Simulation summary

## Pd6TeO8 [Fm-3m]
r²SCAN+rVV10 results
magnetic moment: 0.00 μB per formula unit

## Tl7AlSb8 [F-43m]
r²SCAN+rVV10 results
total magnetic moment: 0.00 μB/formula unit

## zinc disulfide [P-42_1m]
DFT-HSE06 results
total spin moment: 0.00 μB/formula unit

## Sr3CuFe2O6 [P4/mmm]
DFT-PBE results
remark: another spin order may be lower
net magnetic moment per formula unit: 6.64 μB

## D023 zirconium trialuminide
DFT-PBE results
net magnetic moment: 0.00 μB/formula unit

## Tl4In2Cr3HfTi2Se16 [C2]
DFT-r2SCAN results
remark: the magnetic order is undecided
net magnetic moment: 0.00 μB per formula unit

## CrNi5 [Cmmm]
DFT-PBEsol results
total spin moment: 1.47 μB per formula unit

## Li2Co2Ga3 [I4/mmm]
r²SCAN+rVV10 results
net moment: 0.00 μB per formula unit

## LiBaNiF6 [Cc]
r²SCAN+U results
magnetic moment per formula unit: 1.00 μB

## Ce3Zn4Si4 [Immm]
DFT-r2SCAN results
remark: the magnetic order is undecided
magnetic moment: 2.99 μB/formula unit

## Cu3Cl4 [P-43m]
DFT-r2SCAN results
magnetic moment: 0.99 μB per formula unit

## YUO4 [I4_1/amd]
LDA+U results
net magnetic moment: 1.00 μB/formula unit

## Ga2SeS [P3m1]
r²SCAN+D4 results
magnetic moment: 0.00 μB/formula unit

## Zr3I2Cl [Cm]
optB86b-vdW results
net moment: 0.00 μB/formula unit

## CoInZrSe3 [Cmcm]
DFT-r2SCAN results
magnetic moment per formula unit: 0.00 μB

## CuZnAlTe3 [Cm]
r²SCAN+rVV10 results
total magnetic moment: 0.00 μB per formula unit

## Lu5Y6CuO18 [Cm]
DFT-r2SCAN results
magnetic moment per formula unit: 0.00 μB

## La2Rh4FeSb3 [P-4m2]
AM05 results
remark: another spin order may be lower
magnetic moment: 3.09 μB per formula unit

## BaCaF4 [Cmc2_1]
DFT-r2SCAN results
magnetic moment per formula unit: 0.00 μB

## K8Cu3O8 [P-1]
DFT-r2SCAN results
net magnetic moment per formula unit: 0.00 μB

## Ba2CaPt4Bi4 [Immm]
DFT-r2SCAN results
net magnetic moment per formula unit: 0.00 μB

## LiRaFeF6 [P312]
EV93 results
remark: other calculations of this phase find no net moment
net magnetic moment: 5.00 μB per formula unit

## Y2ThGeSe3 [Cc]
r²SCAN+rVV10 results
total spin moment: 0.00 μB/formula unit

## Sr2CrO4 [Pna21]
r²SCAN+U results
total spin moment: 2.00 μB per formula unit